Simulation summary

Q: What does r²SCAN+rVV10 give for hexagonal AuNa₂Rb₃P₂ in P6₃/mmc?
A: The cell volume V (Z = 2) is 493.0 Å³ and the volume per atom is 30.81 Å³.

Q: What does HSEsol give for tetragonal HfK₂Cl₆ in I4/m?
A: The cell volume V (18 atoms) is 502.2 Å³ and the volume per atom is 27.90 Å³.

Task: estimate the r2SCAN result for orthorhombic CuNi₆Fe₅ in Cmmm.
Answer: cell volume V (Z = 2) 268.3 Å³ and volume per atom 11.18 Å³

Task: estimate the r2SCAN result for MgSr₂Ge₂O₇ melilite.
Answer: cell volume V 356.5 Å³ and number of formula units Z 2

Q: What does r²SCAN+rVV10 give for rhombohedral Bi₂Ba₂O₇ in R3̄m?
A: The cell volume V (hexagonal axes, 66 atoms) is 1083 Å³.

Task: estimate the r²SCAN+rVV10 result for monoclinic C₆H₈Be₂F₆N₄ in C2/c.
Answer: cell volume V (Z = 4) 910.0 Å³

Task: estimate the r2SCAN result for monoclinic NiLiSi₂O₆ in C2/c.
Answer: cell volume V 392.8 Å³ and number of formula units Z 4

Q: What does r2SCAN give for orthorhombic Ni₂PdB in Cmcm?
A: The cell volume V (Z = 4) is 164.6 Å³.

Task: estimate the PET-OMAD-S (machine-learned potential) result for cubic NbTa₃C₄ in Pm3̄m.
Answer: cell volume V 87.68 Å³ and number of formula units Z 1

Task: estimate the PET-OMAD-S (machine-learned potential) result for tetragonal HgAg₂GeSe₄ in I4̄2m.
Answer: cell volume V (Z = 2) 413.5 Å³

Q: What does r²SCAN+D4 give for orthorhombic GeS in Pnma?
A: The cell volume V is 170.1 Å³ and the number of atoms in the cell is 8.

Q: What does PBEsol give for Zr2AuGa3 in R-3m?
A: The cell volume V (hexagonal axes, 18 atoms) is 307.7 Å³.